Computed values

When C24H36N2O4S2 (P-1) is calculated with r²SCAN+rVV10, the m* of holes at 2° from the a-axis is 10 m_e.

We ran r²SCAN+U on Cr2MgO16P4Sb2 (P-1) and found that its m_h* (13° from b) is 10 m_e and its m* of holes at 12° from the a-axis is 24 m_e.

When silver hexafluorotantalate (P42/mcm) is calculated with r²SCAN, the hole effective mass in the ab plane is 6.6 m_e and the m_h* along c is 7.3 m_e.

When Ce2Li3Se6Ti (C2/m) is calculated with r²SCAN, the effective hole mass parallel to b is 18 m_e.

When F7K2N (P-1) is calculated with r²SCAN, the m_h* at 18° from [10−1] is 12 m_e and the hole effective mass at 18 degrees from the crystallographic c direction is 19 m_e.

When IK2ORb (P4/mmm) is calculated with r²SCAN+rVV10, the hole effective mass in the ab plane is 8.3 m_e and the m_h* along c is 0.52 m_e.

We ran r²SCAN+rVV10 on bulk Janus 2H-molybdenum sulfide selenide and found that its hole effective mass in the ab plane is 0.75 m_e and its m_h* along c is 1.1 m_e.

When BaWS4 (I41/a) is calculated with r²SCAN+rVV10, the hole effective mass in the ab plane is 1.5 m_e and the m_h* along c is 2.1 m_e.

We ran r²SCAN+rVV10 on AgCsHfS3 (P21/m) and found that its effective hole mass parallel to b is 0.47 m_e and its effective mass of holes in the [101] direction is 1.3 m_e.

When Bi2ZnVO6 (Cm) is calculated with r²SCAN+U, the effective hole mass parallel to b is 4.4 m_e, the m* of holes at 14° from the a-axis is 4.8 m_e and the m_h* (14° from c*) is 17 m_e.

When MgMn2O8 (P-3m1) is calculated with r²SCAN+rVV10, the hole effective mass in the ab plane is 3.2 m_e and the m_h* along c is 3.8 m_e.

We ran r²SCAN on Ba2Cu3VS6 (C2/c) and found that its m_h* along c is 1.2 m_e, its effective hole mass parallel to b is 1.5 m_e and its m_h* normal to the bc plane is 19 m_e.

When C8H8Cl2CuN4O8 (C2/c) is calculated with r²SCAN+rVV10, the m_h* along c is 3.6 m_e and the effective hole mass parallel to b is 21 m_e.

When F5FeK2 (C2/m) is calculated with r²SCAN+U, the effective hole mass parallel to b is 25 m_e.

When BeKTe3V (P21/m) is calculated with r²SCAN+rVV10, the effective mass of holes in the [101] direction is 0.17 m_e, the effective hole mass parallel to b is 1.0 m_e and the m_h* at 2° from [10−1] is 16 m_e.

We ran r²SCAN+rVV10 on AtBr4Cs5 (Immm) and found that its effective hole mass parallel to b is 0.49 m_e and its hole effective mass along the a axis is 11 m_e.

We ran r²SCAN+rVV10 on Cd3ZnCl8 (R-3m) and found that its hole effective mass in the ab plane is 3.0 m_e and its m_h* along c is 1.5 m_e.

When AsFeP (P2/m) is calculated with r²SCAN, the m* of holes at 22° from the a-axis is 0.84 m_e, the effective hole mass parallel to b is 1.7 m_e and the m_h* at 19° from [101] is 1.7 m_e.

When F3InK (C2/m) is calculated with r²SCAN, the effective hole mass parallel to b is 0.94 m_e and the m_h* along c is 4.3 m_e.

We ran r²SCAN+rVV10 on C6H5Cl3Se (P-1) and found that its hole effective mass along the a axis is 1.3 m_e and its effective hole mass parallel to b is 27 m_e.

We ran r²SCAN+rVV10 on BaCaS4Sr2 (P2/m) and found that its effective hole mass parallel to b is 0.86 m_e, its m_h* at 2° from [101] is 0.88 m_e and its m_h* at 2° from [10−1] is 1.2 m_e.

When C30H34 (P-1) is calculated with r²SCAN+rVV10, the m_h* at 5° from [011] is 0.94 m_e, the m_h* at 7° from [01−1] is 15 m_e and the hole mass 6° off the bc-plane normal is 32 m_e.

When Cl3NPr4S3 (P63mc) is calculated with r²SCAN, the hole effective mass in the ab plane is 3.5 m_e and the m_h* along c is 0.81 m_e.

We ran r²SCAN+rVV10 on C18H21O6P (P1) and found that its m_h* at 16° from [1−11] is 25 m_e and its effective mass of holes in the [11−1] direction is 34 m_e.

When La2NiO6Ti (P21/c) is calculated with r²SCAN+U, the effective hole mass parallel to b is 6.1 m_e, the m_h* (15° from c*) is 6.6 m_e and the m* of holes at 15° from the a-axis is 7.7 m_e.

When C14H12O3 (P-1) is calculated with r²SCAN+rVV10, the hole mass 29° off the (010) normal is 6.9 m_e and the m* of holes at 26° from the a-axis is 19 m_e.

When F10Pb3Zr (Cmcm) is calculated with r²SCAN, the m_h* along c is 3.9 m_e, the hole effective mass along the a axis is 16 m_e and the effective hole mass parallel to b is 42 m_e.

We ran r²SCAN+rVV10 on C13H22N2O2 (P-1) and found that its hole effective mass along the a axis is 2.7 m_e.

When Bi2CuS5Sc (Cmc21) is calculated with r²SCAN, the hole effective mass along the a axis is 0.47 m_e and the m_h* along c is 1.7 m_e.

We ran r²SCAN+rVV10 on HgMgTe2 (P-4m2) and found that its hole effective mass in the ab plane is 0.62 m_e and its m_h* along c is 0.76 m_e.

We ran r²SCAN+U on Ag2F5Fe (Immm) and found that its hole effective mass along the a axis is 2.2 m_e, its effective hole mass parallel to b is 6.3 m_e and its m_h* along c is 25 m_e.

We ran r²SCAN+rVV10 on BaFe2Se3 (Pm) and found that its hole effective mass along the a axis is 0.46 m_e, its effective hole mass parallel to b is 22 m_e and its m_h* (⊥ ab plane) is 23 m_e.